First-principles data

formula, symmetry, method, result
SnCuO2, Cm, LDA, conventional cell volume 219.4 Å³; number of atoms in the cell 16; volume per atom 13.71 Å³
monoclinic Hf2 N4 Ti1 Zr1, P2/m, GGA-PBEsol, conventional cell volume 88.27 Å³; number of formula units Z 1
monoclinic Cu1 Rh2 Y2, C2/c, r²SCAN, conventional cell volume 383.8 Å³; number of atoms in the cell 20
monoclinic Mg2 P3 Sb1 Sn2, C2, HSE06, conventional cell volume 432.3 Å³; number of formula units Z 2
monoclinic Lu1 S4 Ta1, C2/c, HSE06, conventional cell volume (24 atoms) 504.8 Å³; volume per atom 21.03 Å³
hexagonal Co3 Ru1, P63/mmc, r²SCAN, conventional cell volume (8 atoms) 93.04 Å³
Ti2TaRu3, P4/mmm, GGA-PBE, conventional cell volume (Z = 1) 90.27 Å³
orthorhombic Cs1 Li3 Mg1 Te3, Cmme, r²SCAN+rVV10, conventional cell volume (32 atoms) 944.3 Å³; volume per atom 29.51 Å³
YScNi2Bi2, Pm, r²SCAN, conventional cell volume 508.3 Å³; number of formula units Z 4
orthorhombic Cd(HCO2)2, Pnnm, r²SCAN, conventional cell volume (Z = 2) 207.0 Å³; volume per atom 11.50 Å³
cubic Fe1 Mn1 Mo2, F-43m, MACE-MPA-0 (machine-learned potential), conventional cell volume 224.3 Å³; number of formula units Z 4
monoclinic Be1 Br1 N3, C2/m, r²SCAN+rVV10, conventional cell volume (Z = 4) 356.0 Å³
As2Te2S, R-3m, r²SCAN+rVV10, "conventional cell volume (hexagonal axes, Z = 3) 385.7 Å³"
W3MoTe7Se, Pm, PBE+D3(BJ), conventional cell volume 289.6 Å³; number of atoms in the cell 12
hexagonal Be2 Pt3 Sr1, P6/mmm, r²SCAN, conventional cell volume 93.48 Å³; number of formula units Z 1
orthorhombic Cd1 Cu2 Si1 Te4, Ama2, SevenNet-l3i5 (machine-learned potential), conventional cell volume 917.1 Å³; number of formula units Z 4
MgZn5Se2Te4, P3m1, GGA-PBEsol, conventional cell volume 322.5 Å³; number of formula units Z 1
monoclinic As1 Mo1 P1, C2/m, r²SCAN, conventional cell volume (12 atoms) 188.7 Å³; volume per atom 15.72 Å³
cubic Ir1 Pd3, Pm-3m, GGA-PBE, conventional cell volume (4 atoms) 59.98 Å³
tetragonal strontium titanium oxide, I4/mcm, SevenNet-0 (machine-learned potential), conventional cell volume 245.1 Å³; number of atoms in the cell 20
orthorhombic Al5 In1, Pmmm, MS-B86bl, conventional cell volume (Z = 1) 108.9 Å³
orthorhombic Cu1 Fe1 Y1, Imma, MACE-MPA-0 (machine-learned potential), conventional cell volume (12 atoms) 199.6 Å³
monoclinic Ca9 Cu2 O14 Zn4, C2/m, HSE06, conventional cell volume (58 atoms) 782.4 Å³; volume per atom 13.49 Å³
monoclinic Sb1 Sc2 Se1, C2/m, r²SCAN+D3(BJ)+SOC, conventional cell volume (Z = 2) 179.1 Å³